DFT results

* tetragonal NbTiPb$_{2}$O$_{6}$ (P4/mmm, tetragonal): PET-OMat-S (machine-learned potential) lowest q = 0 optical phonon frequency ν$_{opt}$ (minus sign if imaginary) -46.90 1/cm
* rhombohedral Sn$_{2}$Pb$_{2}$S$_{3}$Se (R$\bar{3}$m, rhombohedral), -4.5% uniaxial strain along [0001]: PBEsol lowest q = 0 optical phonon frequency ν$_{opt}$ (minus sign if imaginary) 35.72 1/cm
* tetragonal Ni$_{2}$PtCoFe$_{2}$ (P4mm, tetragonal): PBEsol lowest q = 0 optical phonon frequency ν$_{opt}$ (minus sign if imaginary) 79.20 1/cm
* rhombohedral Sc$_{2}$CO (R$\bar{3}$m, rhombohedral): PBEsol lowest q = 0 optical phonon frequency ν$_{opt}$ (minus sign if imaginary) 80.83 1/cm
* tetragonal BeCa$_{2}$N$_{2}$ (I4/mmm, tetragonal), on the lattice of Sr2BeN2: r2SCAN lowest q = 0 optical phonon frequency ν$_{opt}$ (minus sign if imaginary) 98.25 1/cm
* tetragonal CrCu$_{2}$S$_{4}$ (P$\bar{4}$2m, tetragonal), +2% biaxial strain in the (001) plane, other dimensions held: LDA lowest q = 0 optical phonon frequency ν$_{opt}$ (minus sign if imaginary) 93.06 1/cm
* tetragonal Ga$_{5}$RuSc (P4/mmm, tetragonal): HSE06 lowest q = 0 optical phonon frequency ν$_{opt}$ (minus sign if imaginary) 93.14 1/cm
* WRu2Zn (Fm-3m): r2SCAN lowest q = 0 optical phonon frequency ν$_{opt}$ (minus sign if imaginary) 139.8 1/cm
* ThCr2Si2-type Co$_{2}$SrSi$_{2}$, -1% biaxial strain in the (001) plane: PBEsol lowest q = 0 optical phonon frequency ν$_{opt}$ (minus sign if imaginary) 163.9 1/cm
* rhombohedral Cu$_{2}$PtLa (R3m, rhombohedral): HSEsol lowest q = 0 optical phonon frequency ν$_{opt}$ (minus sign if imaginary) 75.41 1/cm
* orthorhombic scandium monogermanide (Cmcm, orthorhombic): r2SCAN lowest q = 0 optical phonon frequency ν$_{opt}$ (minus sign if imaginary) 115.5 1/cm, λ 0.280, electron MFP at room temperature 8.135 nm
* cubic GaFe$_{2}$Zr (Fm$\bar{3}$m, cubic), on the lattice of TiFe2Ga: MACE-MPA-0 (machine-learned potential) lowest q = 0 optical phonon frequency ν$_{opt}$ (minus sign if imaginary) 242.6 1/cm
* tetragonal Al$_{3}$Pt$_{2}$ (I4/mmm, tetragonal): PET-MAD-S 1.6 (machine-learned potential) lowest q = 0 optical phonon frequency ν$_{opt}$ (minus sign if imaginary) 82.24 1/cm
* D022 TaAl3 (I4/mmm), +2% biaxial strain in the (001) plane: PBEsol lowest q = 0 optical phonon frequency ν$_{opt}$ (minus sign if imaginary) 159.1 1/cm
* LiLuNiGe (F-43m): MACE-MPA-0 (machine-learned potential) lowest q = 0 optical phonon frequency ν$_{opt}$ (minus sign if imaginary) 159.1 1/cm
* trigonal BaTeWO$_{6}$ (P3, trigonal): r2SCAN lowest q = 0 optical phonon frequency ν$_{opt}$ (minus sign if imaginary) 58.50 1/cm, mean clamped-ion dielectric constant 3.749, long-wavelength refractive index n$_{∞}$ averaged over polarisation directions 1.936, birefringence n$_{∥}$ − n$_{⊥}$ relative to the optic axis -0.337